First-principles data

Within r2SCAN, Hf2Ti3Sb2 [C2/m] is found to have a bulk elastic modulus of 108 GPa. Within r2SCAN, Mg2HfRh3 [P-3m1] is found to have a bulk elastic modulus of 153 GPa.